DFT results

rhombohedral AlRuF₆ in R3̄, rhombohedral
functional: r²SCAN
elastic modulus c15: -15.8 GPa

SrCu4Ge3 in P4/mmm
functional: LAK
computed bandgap energy: 0.00 eV